crystal  symmetry  theory  result
yttrium metaphosphate  C2221, #20  r2SCAN  P–O nearest-neighbor distance 1.48 Å; Y–O nearest-neighbor distance 2.28 Å
Ag6InCl12  R-3, #148  r2SCAN+rVV10  Ag–Cl nearest-neighbor distance 2.50 Å; In–Cl nearest-neighbor distance 2.52 Å
KNaCuBr4  P21/m  r2SCAN+U+rVV10  Cu–Br nearest-neighbor distance 2.35 Å; Na–Br nearest-neighbor distance 2.89 Å; K–Br nearest-neighbor distance 3.18 Å
Ti2RhPtCu2Al2  P-4m2, #115  r2SCAN  Cu–Al nearest-neighbor distance 2.62 Å; Rh–Al nearest-neighbor distance 2.62 Å; Ti–Cu nearest-neighbor distance 2.62 Å; Ti–Rh nearest-neighbor distance 2.62 Å; Pt–Al nearest-neighbor distance 2.64 Å
NiP3O9  P212121, #19  r2SCAN+U  P–O nearest-neighbor distance 1.47 Å; Ni–O nearest-neighbor distance 1.87 Å
LaMnGeO5  P-1, #2  r2SCAN+U  Ge–O nearest-neighbor distance 1.74 Å; Mn–O nearest-neighbor distance 1.87 Å; La–O nearest-neighbor distance 2.37 Å
TaV3W4  Pmmm, #47  r2SCAN  V–W nearest-neighbor distance 2.60 Å; Ta–W nearest-neighbor distance 2.71 Å
Y2Co5Ga2  R-3m, #166  r2SCAN  minimum Co–Co interatomic distance 2.44 Å; Co–Ga nearest-neighbor distance 2.44 Å; Y–Co nearest-neighbor distance 2.88 Å; Y–Ga nearest-neighbor distance 2.99 Å
zirconium digermanide  Cmcm, #63  r2SCAN  minimum Ge–Ge interatomic distance 2.57 Å; Zr–Ge nearest-neighbor distance 2.78 Å
C10H10N2NaO4ReS2  P-1, #2  r2SCAN+rVV10  C–S nearest-neighbor distance 1.77 Å; Na–O nearest-neighbor distance 2.26 Å
ordered Hf0.5Ti0.5Pt  Amm2, #38  r2SCAN  Hf–Pt nearest-neighbor distance 2.66 Å; Ti–Pt nearest-neighbor distance 2.69 Å
TlSrO2Br  P21/m, #11  r2SCAN+rVV10  Tl–O nearest-neighbor distance 2.03 Å; Sr–O nearest-neighbor distance 2.45 Å; Tl–Br nearest-neighbor distance 2.91 Å
C16H15BrN2O2  P21, #4  r2SCAN+rVV10  H–O nearest-neighbor distance 1.01 Å; C–H nearest-neighbor distance 1.08 Å; C–N nearest-neighbor distance 1.29 Å; C–O nearest-neighbor distance 1.33 Å; minimum C–C interatomic distance 1.38 Å; O–N nearest-neighbor distance 1.39 Å
Ba2PdUS5  Cmc21, #36  r2SCAN+rVV10  Pd–S nearest-neighbor distance 2.33 Å; U–S nearest-neighbor distance 2.60 Å; Ba–S nearest-neighbor distance 3.06 Å
Mn4Rh5Zn  P4/mmm, #123  r2SCAN  Rh–Zn nearest-neighbor distance 2.60 Å; Mn–Rh nearest-neighbor distance 2.61 Å
Mg5TiPd6  Cmmm  r2SCAN  Mg–Pd nearest-neighbor distance 2.68 Å; Ti–Pd nearest-neighbor distance 2.68 Å
K2ScPuO6  Fm-3m, #225  r2SCAN+U  Pu–O nearest-neighbor distance 2.00 Å; Sc–O nearest-neighbor distance 2.11 Å; K–O nearest-neighbor distance 2.91 Å
YAgO  P4/nmm, #129  r2SCAN  Y–O nearest-neighbor distance 2.22 Å; minimum Ag–Ag interatomic distance 2.87 Å
Cu2ZnSiTe2Se2  C2, #5  r2SCAN  Si–Se nearest-neighbor distance 2.33 Å; Cu–Se nearest-neighbor distance 2.41 Å; Zn–Se nearest-neighbor distance 2.50 Å; Si–Te nearest-neighbor distance 2.54 Å
manganese sulfate  Cmcm, #63  r2SCAN+U  S–O nearest-neighbor distance 1.46 Å; Mn–O nearest-neighbor distance 2.11 Å
Ba2AgGa4Al3  P-4m2  r2SCAN  Ga–Al nearest-neighbor distance 2.67 Å; Ag–Ga nearest-neighbor distance 2.69 Å; Ba–Al nearest-neighbor distance 3.48 Å
silver titanyl phosphate  Pna21, #33  r2SCAN  P–O nearest-neighbor distance 1.53 Å; Ti–O nearest-neighbor distance 1.74 Å; Ag–O nearest-neighbor distance 2.30 Å
ZnFeRhO4  Imma, #74  r2SCAN+U  Zn–O nearest-neighbor distance 1.96 Å; Fe–O nearest-neighbor distance 2.03 Å; Rh–O nearest-neighbor distance 2.05 Å
Ta2V4W5  P-1, #2  r2SCAN  V–W nearest-neighbor distance 2.60 Å; Ta–V nearest-neighbor distance 2.66 Å; minimum W–W interatomic distance 2.68 Å
Au8In3Sn  Cm, #8  r2SCAN  Au–In nearest-neighbor distance 2.67 Å; Au–Sn nearest-neighbor distance 2.73 Å; minimum Au–Au interatomic distance 2.77 Å
SrWN3  P1, #1  r2SCAN  minimum N–N interatomic distance 1.45 Å; W–N nearest-neighbor distance 1.78 Å; Sr–N nearest-neighbor distance 2.57 Å
spinel Lu2FeS4  -  r2SCAN  Fe–S nearest-neighbor distance 2.39 Å; Lu–S nearest-neighbor distance 2.67 Å
La2Ir4GaSb3  P-4m2, #115  r2SCAN  Ir–Sb nearest-neighbor distance 2.57 Å; Ir–Ga nearest-neighbor distance 2.59 Å; La–Ir nearest-neighbor distance 3.35 Å
La3BiSb2  Immm  r2SCAN+rVV10  La–Sb nearest-neighbor distance 3.26 Å; La–Bi nearest-neighbor distance 3.28 Å
RbMgZrSe3  P21/m, #11  r2SCAN+rVV10  Mg–Se nearest-neighbor distance 2.49 Å; Zr–Se nearest-neighbor distance 2.66 Å; Rb–Se nearest-neighbor distance 3.39 Å
zinc tin arsenide  P-4m2, #115  r2SCAN+rVV10  Zn–As nearest-neighbor distance 2.45 Å; Sn–As nearest-neighbor distance 2.62 Å
Y6AlSb2  P-62m  r2SCAN+rVV10  Y–Al nearest-neighbor distance 2.98 Å; Y–Sb nearest-neighbor distance 3.13 Å